DFT results

| crystal | space group | method | electron effective mass m* [m_0] |
|---|---|---|---|
| KTl2BrF2 | P21/m | r²SCAN+rVV10 | 0.83 |